First-principles data

Crystal; Symmetry; Method; Unit cell volume [Å³]; Number of formula units Z; Volume per atom [Å³]
ScCu4Si2; P42/mnm; r2SCAN meta-GGA; 189.4; 2; 13.53